{"compound": "NiRh2F11", "space_group": "Iba2", "method": "r²SCAN+U+rVV10", "cell volume V (56 atoms) [Å³]": 756.6, "volume per atom [Å³]": 13.51}
{"compound": "Ti2VO5", "space_group": "C2/c", "method": "r²SCAN+U", "cell volume V (Z = 4) [Å³]": 342.4}
{"compound": "HfV2H5", "space_group": "R3", "method": "r2SCAN", "cell volume V (hexagonal axes) [Å³]": 356.2, "number of formula units Z": 6}
{"compound": "Ga3Al2P3Sb2", "space_group": "Imm2", "method": "r2SCAN", "cell volume V (20 atoms) [Å³]": 469.8, "volume per atom [Å³]": 23.49}
{"compound": "Mg4Ag3Au", "space_group": "Im-3m", "method": "r2SCAN", "cell volume V [Å³]": 284.2, "number of formula units Z": 2}
{"compound": "AlSn3Sb3", "space_group": "P3m1", "method": "r²SCAN+rVV10", "cell volume V (Z = 11) [Å³]": 2275}
{"compound": "Zr3Co2CuAl3", "space_group": "P-62m", "method": "r2SCAN", "cell volume V (9 atoms) [Å³]": 144.6, "volume per atom [Å³]": 16.07}
{"compound": "TiNi2Al", "space_group": "Fm-3m", "method": "PBEsol", "cell volume V [Å³]": 197.8, "number of atoms in the cell": 16}
{"compound": "Nb5Te8", "space_group": "C2/m", "method": "r²SCAN+rVV10", "cell volume V [Å³]": 665.3, "number of atoms in the cell": 26}
{"compound": "NiCuTe", "space_group": "F-43m", "method": "r²SCAN+rVV10", "cell volume V [Å³]": 195.0, "number of formula units Z": 4, "volume per atom [Å³]": 16.25}
{"compound": "Cs2C7N10", "space_group": "P1", "method": "r²SCAN+rVV10", "cell volume V (Z = 1) [Å³]": 288.2}
{"compound": "DyH2I", "space_group": "R-3m", "method": "optB86b-vdW", "cell volume V (hexagonal axes) [Å³]": 419.0, "number of formula units Z": 6, "volume per atom [Å³]": 17.46}
{"compound": "CsKPb2F6", "space_group": "Fm-3m", "method": "PBE", "cell volume V (40 atoms) [Å³]": 928.8}
{"compound": "wurtzite gallium nitride", "space_group": "P6_3mc", "method": "SOGGA11", "cell volume V [Å³]": 45.57, "number of atoms in the cell": 4}
{"compound": "ZnIn2SnN4", "space_group": "I-42m", "method": "r2SCAN", "cell volume V (16 atoms) [Å³]": 232.6, "volume per atom [Å³]": 14.54}
{"compound": "zinc blende SnGe", "method": "r2SCAN", "cell volume V [Å³]": 229.2, "number of formula units Z": 4}
{"compound": "As2SSe2", "space_group": "R-3m", "method": "SevenNet-l3i5+D3(BJ) (machine-learned potential)", "cell volume V (hexagonal axes) [Å³]": 309.2, "number of atoms in the cell": 15, "volume per atom [Å³]": 20.61}
{"compound": "zinc blende calcium telluride", "method": "HSEsol", "cell volume V [Å³]": 347.2, "number of formula units Z": 4}
{"compound": "Mo3TiN4", "space_group": "Pm-3m", "method": "PBEsol", "cell volume V [Å³]": 77.88, "number of formula units Z": 1}
{"compound": "TiWCoCu", "space_group": "Pmmm", "method": "OFR2", "cell volume V (Z = 1) [Å³]": 52.08}
{"compound": "YMgNS", "space_group": "R-3m", "method": "rVV10", "cell volume V (hexagonal axes, 24 atoms) [Å³]": 444.0}
{"compound": "Co3Zn", "space_group": "P-6m2", "method": "MACE-MPA-0 (machine-learned potential)", "cell volume V (4 atoms) [Å³]": 46.63}
{"compound": "BeHf8Te4", "space_group": "I-42m", "method": "r²SCAN+rVV10", "cell volume V [Å³]": 614.9, "number of formula units Z": 2}
{"compound": "Mg3In2B2", "space_group": "R-3m", "method": "r2SCAN", "cell volume V (hexagonal axes, Z = 3) [Å³]": 352.8}